Calculated properties

r2SCAN run on tetragonal RbK₂PtO₄ (space group I4̄m2) finished: distance to the next valence band of its spin = 0.25 eV
r2SCAN+U run on Ba3MnSb2O6 (space group P-3m1), at 300 K (remark: metallic, and in good metals electrons carry most of the heat; the lattice part leaves out scattering by electrons, so may be too high) finished: lattice thermal conductivity = 2.3 W/(m K), isotopically pure lattice thermal conductivity = 2.3 W/(m K), lattice thermal conductivity in 100 nm grains = 1.8 W/(m K), lattice thermal diffusivity = 1.1 mm²/s, isochoric heat capacity = 2.09 MJ/(m³ K), heat capacity weighted anharmonic linewidth percent of frequency = 3.9
r2SCAN + SOC run on monoclinic Sr₂MnSn₂O₈ (space group C2/m) finished: magnetic anisotropy constant = 0.022 MJ/m³, magnetic anisotropy energy = 0.025 meV per magnetic atom
optB88-vdW run on V2InC (space group P63/mmc) finished: density of states within about 0.2 eV of the Fermi level = 0.690 states/eV per atom
HSE06 + SOC run on Ga₀.₃₇₅In₀.₆₂₅As–InP₀.₅₆₂₅As₀.₄₃₇₅ heterointerface, (001) orientation, at the in-plane lattice constant of InP finished: electron barrier from the first layer into the second = 0.171 eV, hole barrier from the first layer into the second = 0.189 eV, computed first layer's gap = 0.536 eV, computed second layer's gap = 0.896 eV
HSE06 run on tetragonal Ca₃Fe₂Zr₂SiO₁₂ (space group I4₁/acd) finished: sizes of the largest moments within atomic spheres (Fe) = 3.82 μB, sizes of the largest moments within atomic spheres (O) = 0.14 μB
r2SCAN run on hexagonal LiPrGe (space group P6̄2m) finished: colour CIELAB (L*) = 78, colour CIELAB (a*) = -2, colour CIELAB (b*) = 3, colour CIELAB (C*) = 4
B3LYP run on monoclinic AuTeI (space group P2₁/c) (remark: it relaxed far from the starting structure) finished: computed band gap = 2.1 eV [lab value: optical gap 0.9 eV (approximate value, spectral reflectance)]
r2SCAN+rVV10 shifted to the HSE06 gap run on monoclinic C₇H₇N₃O (space group P2₁/c) finished: onset of direct absorption at 1 per μm = 4.29 eV, computed onset above band gap = 0.16 eV, onset of direct absorption at 10 per μm = 4.46 eV, direct absorption at 589 nm = 0.00 per μm, efficiency of an ideal solar cell 0.5 μm thick by direct absorption = 0.0 %
MACE-MPA-0 (machine-learned potential) run on orthorhombic CuAlTe₂ (space group Ama2) finished: volume = 28 Å³ per atom
r2SCAN+D3(BJ) run on orthorhombic AlNbO₄ (space group Cmmm) finished: lowest optical phonon at the zone centre (negative if imaginary) = -50.60 cm⁻¹, mean electronic relative permittivity = 4.701, long-wavelength refractive index (mean over directions) = 2.168
r2SCAN+rVV10 run on I4/mmm MoSi2(001) on Pmn21 Cu2HgSiS4(110) finished: shortest distance across = 2.23 Å, interface dipole = 0.11 eV
PET-MAD-S 1.6 (machine-learned potential) run on orthorhombic BiSbTe (space group Pnma) finished: formation energy = -0.1 eV per atom
HSE06 run on monoclinic Gd₂V₂O₇ (space group C2) finished: computed least direct gap = 2.57 eV
r2SCAN run on tetragonal La₅AgSi₂ (space group I4/mcm) finished: formation energy = -0.5 eV per atom
r2SCAN run on Mg2(PO4)(OH)·3H2O (space group P21/c) finished: elastic constant (C11) = 105 GPa, elastic constant (C12) = 48.2 GPa, elastic constant (C13) = 34.1 GPa, elastic constant (C22) = 77.6 GPa, elastic constant (C23) = 38.1 GPa, elastic constant (C33) = 88.7 GPa
r2SCAN run on tetragonal Sr₂Pd₄InSi₃ (space group P4̄m2) finished: volume = 20 Å³ per atom
G0W0@r2SCAN run on hexagonal SrGa₂P₂ (space group P6₃/mmc) finished: electrons' onset of fast impact ionisation by G0W0 = 4.6 eV, computed band gap by G0W0, as the ionisation rates use it = 0.86 eV, holes' onset of fast impact ionisation by G0W0 = 5.5 eV, lifetime of electrons 15 eV above the conduction bottom by G0W0 = 0.42 fs
r2SCAN with HSE06 band edges run on diamond (C), Cuᵢ center, in the growth that favours it most finished: formation energy with Fermi level at valence band top (charge +1) = 14.54 eV, formation energy with Fermi level at valence band top (charge 0) = 17.85 eV
r2SCAN+rVV10 run on SrAl2Cl8 (space group P2/c) finished: highest phonon frequency = 544 cm-1, highest longitudinal phonon frequency at gamma = 544 cm-1, mean phonon frequency = 201 cm-1, Debye temperature of the mean phonon frequency = 385 K, widest phonon gap = 128 cm-1, zero point energy = 37.3 meV/atom
r2SCAN run on Chevrel-phase CeMo6Se8 (space group R-3) (remark: the magnetic order is undecided) finished: largest atomic moment = 1.00 μB, magnetisation = 0.02 T, size of the spin polarisation at Fermi level = 4 %, lead of parallel spins over the best other order = 0.0 meV per magnetic atom
HSE06 run on monoclinic TlWOCl₄ (space group C2/m) finished: computed layer band gap = 0.98 eV
r2SCAN run on tetragonal MgCu₂HfTe₄ (space group I4̄2m) finished: lowest optical phonon at the zone centre (negative if imaginary) = 45.87 cm⁻¹
derived from G0W0@HSE06 run on monoclinic Ta₃NbV₄O₂₀ (space group Pm) finished: widening of HSE06's gap by G0W0 = 0.69 eV